Ir2La6SeS3 [C2/m] was studied in r²SCAN+rVV10, where its reflectivity for light of wavelength 450 nm equals 36 %, its reflectivity for light of wavelength 550 nm equals 27 %, its reflectivity for light of wavelength 633 nm equals 20 % and its reflectivity for light of wavelength 650 nm equals 19 %.